Calculated properties

1. TlSb2O6(2 1 3) slab (P42/mnm): r2SCAN E_surf 0.45 J/m^2
2. Li4CaMg2Ge2N6(0 0 1) slab (P-1): r2SCAN E_surf 1.00 J/m^2
3. HoCo2Si2(1 0 0) slab (I4/mmm), 3.8 Å slab: PBEsol E_surf 2.22 J/m^2
4. AuSi2As2P (Cmc21), (010) surface: r2SCAN E_surf 0.47 J/m^2
5. Tl4Nb2S11(0 0 1) slab (P-1), top layer S, then Tl: r²SCAN+rVV10 E_surf 0.28 J/m^2
6. Ba4Rh2AuZn(11-20) slab (P-6m2), 4.5 Å slab: r2SCAN E_surf 0.49 J/m^2
7. ordered HgTe0.25S0.75(0 1 0) slab (Pmn21), top layer Hg2S2, then Hg: r²SCAN+rVV10 E_surf 0.32 J/m^2
8. ThAu2Sn(3 3 1) slab (Fm-3m): r2SCAN (remark: perhaps lowered by a distortion) E_surf 0.91 J/m^2
9. In2F3(1 1 0) slab (C2/m), top layer F, then In: r2SCAN E_surf 0.23 J/m^2
10. ScTi5Co6 (Immm), (001) surface, 6.3 Å film: PBEsol E_surf 2.27 J/m^2
11. apatite-type Sr5(PO4)3Cl(10-11) slab: r2SCAN E_surf 0.78 J/m^2
12. Gd2Cu2In(1 1 0) slab (P4/mbm), top layer a half-occupied layer of In, then Gd: r2SCAN E_surf 1.33 J/m^2
13. In10Sn4Bi(1 0 0) slab (I4/m), 11.2 Å slab: vdW-DF3-opt2 (remark: doubtful: it includes the strain energy of another functional's geometry) E_surf 0.45 J/m^2
14. Sc8RuAg2(2 0 1) slab (C2/m): r2SCAN E_surf 1.26 J/m^2
15. VCo3(0001) slab (R-3m), 8.0 Å slab: PET-OMat-S (machine-learned potential) E_surf 2.47 J/m^2
16. Rb2PtCd(1 1 0) slab (Cmcm): r2SCAN E_surf 0.29 J/m^2
17. FePtSb6(1 0 0) slab (Pn-3), treated as non-magnetic: r2SCAN (remark: may be polar) E_surf 0.90 J/m^2
18. NaNbO2(0001) slab (P63/mmc): r2SCAN (remark: may be polar) E_surf 1.92 J/m^2
19. NaLiMgSiTe4(1 0 1) slab (I-4): r²SCAN+rVV10 (remark: may be polar) E_surf 0.40 J/m^2
20. KBaTaReO6(1 1 0) slab (F-43m): r2SCAN E_surf 1.48 J/m^2
21. Mg4Pt2AlSi(0001) slab (P-6m2): r²SCAN+rVV10 E_surf 1.05 J/m^2
22. HgSbAs(01-13) slab (P3m1): r²SCAN+rVV10 E_surf 0.40 J/m^2
23. CrSeBr(0 0 1) slab (Pmmn): r²SCAN+rVV10 E_surf 0.13 J/m^2
24. VO2 (P-1), (100) surface, 4.6 Å film: MACE-MPA-0 (machine-learned potential) E_surf 0.90 J/m^2
25. Ti3MoCu2(1 1 0) slab (P4/mmm), 8.9 Å slab: SG4 (remark: doubtful: it includes the strain energy of another functional's geometry) E_surf 2.20 J/m^2
26. CaNb2O6(0001) slab (P-3): r²SCAN+U E_surf 0.79 J/m^2
27. Ca6Pd3RhO12(0 1 -1) slab (P-1): r2SCAN E_surf 0.91 J/m^2
28. Sm3InS6(2 2 1) slab (Cmc21): r2SCAN E_surf 0.59 J/m^2
29. CuBe3AlO5(11-20) slab (R3m): PBEsol E_surf 1.51 J/m^2
30. ordered W0.5Mo0.5O2(1 0 -1) slab (P-1): r2SCAN E_surf 1.78 J/m^2
31. Cr2B(1 1 2) slab (I4/mcm), treated as non-magnetic: r2SCAN E_surf 3.79 J/m^2
32. Sc3HfSi8(1 0 2) slab (Pmm2): r2SCAN E_surf 1.43 J/m^2